Calculated properties

[DFT (r2SCAN)] DyMoO4Cl [C2/m, monoclinic] (remark: 4f levels left out): energy above the convex hull = 0.0 meV atom⁻¹, theoretical density = 4.94 g/cm³